DFT results

compound, space group, theory, result
CoPtPdNi, I4̄m2, PET-OMat-S (machine-learned potential), unit cell volume (8 atoms) 106.1 Å³; volume per atom 13.27 Å³
Fe₄Ni₃PdB₈, Cm, DFT (PBE), cell volume V (Z = 2) 263.5 Å³; volume per atom 8.236 Å³
Ga₃BN₃P, Cm, mBEEF, unit-cell volume (16 atoms) 188.5 Å³
Mg₂ZrIn₄, I4/mmm, DFT (r2SCAN), volume of the unit cell 337.0 Å³; number of formula units Z 2; volume per atom 24.07 Å³
Ta2WTi, Fm-3m, SevenNet-l3i5 (machine-learned potential), unit-cell volume (16 atoms) 276.5 Å³
Mg₂Cd₄SeSTe₄, C2, MS1, unit cell volume (Z = 2) 685.4 Å³
Ag₃BiSe₄, Fmm2, DFT (PBEsol), unit cell volume 874.8 Å³; number of atoms in the cell 32
tetragonal zirconium oxide, -, DFT-LDA, unit-cell volume 64.59 Å³; number of atoms in the cell 6; volume per atom 10.77 Å³
Al3Se2S, P3m1, PET-OMat-S+D3(BJ) (machine-learned potential), unit cell volume (Z = 2) 281.0 Å³
Co6CuAg, Pmm2, HSE12, conventional cell volume (Z = 1) 106.7 Å³
HfNb₂N₃, P6̄m2, HSE12s, cell volume 128.7 Å³; number of atoms in the cell 12; volume per atom 10.72 Å³
Ba₃Sr₄V₂O₁₁, I4/mmm, r²SCAN+U+rVV10, unit cell volume (Z = 2) 623.6 Å³; volume per atom 15.59 Å³
TaHfSi, P3₂12, DFT (PBE), cell volume V (9 atoms) 161.0 Å³
CsCl-type MnZn, -, MACE-MPA-0 (machine-learned potential), unit-cell volume (2 atoms) 27.46 Å³; volume per atom 13.73 Å³
Rb₂TlInTe₄, I4̄, r²SCAN+rVV10, unit cell volume 658.4 Å³; number of atoms in the cell 16
Sr₃CaS₄, Cmmm, DFT (r2SCAN), unit-cell volume (16 atoms) 423.5 Å³; volume per atom 26.47 Å³